Compound  Space group  Case  Method  Remark  Result
wurtzite BeO  P6_3mc, No. 186  F–F defect pair (F_O–F_O)  hybrid DFT (HSE06)  F_O–F_O(-4) may not be converged; the host may rearrange around F_O–F_O(-4)  net spin moment (charge -4) 0 μB
rocksalt MgO  -  Ti–Sc defect pair (Ti_Mg–Sc_Mg)  hybrid DFT (HSE06)  -  net spin moment (charge +3) 0 μB; net spin moment (charge +2) 1 μB; net spin moment (charge +1) 2 μB; net spin moment (charge 0) 3 μB
ZrSiO4  I41/amd  Al on Si's site  hybrid DFT (HSE06)  -  net spin moment (charge +1) 2 μB; net spin moment (charge 0) 1 μB; net spin moment (charge -1) 0 μB
wurtzite GaN  -  Zn–Ge defect pair (Zn_Ga–Ge_Ga)  hybrid DFT (HSE06)  -  net spin moment (charge 0) 0 μB
diamond-cubic Ge  Fd-3m, No. 227  F–Ga defect pair (F_i–Ga_Ge)  hybrid DFT (HSE06)  -  net spin moment (charge 0) 0 μB; net spin moment (charge -2) 0 μB
cubic diamond (C)  -  H–Si defect pair (H_i–Si_C)  hybrid DFT (HSE06)  Si_C–H_i(0) is lower with its parts further apart  net spin moment (charge 0) 1 μB
ordered Hf0.5Zr0.5O2  Pc, No. 7  H–vacancy defect pair (H_i–V_Zr), compositionally ordered alloy  hybrid DFT (HSE06)  v_Zr–H_i(-5) may not be converged  net spin moment (charge -5) 0 μB
zincblende GaP  F-43m, No. 216  Zn–Cd defect pair (Zn_Ga–Cd_Ga)  hybrid DFT (HSE06)  -  net spin moment (charge 0) 0 μB; net spin moment (charge -1) 1 μB; net spin moment (charge -2) 0 μB
hexagonal BN  -  vacancy–B defect pair (V_N–B_N)  hybrid DFT (HSE06)  B_N–v_N(-1) has rearranged away from the named sites  net spin moment (charge -1) 0 μB
bixbyite In2O3  Ia-3, No. 206  Zn–Mo defect pair (Zn_In–Mo_In)  hybrid DFT (HSE06)  -  net spin moment (charge +2) 0 μB; net spin moment (charge +1) 1 μB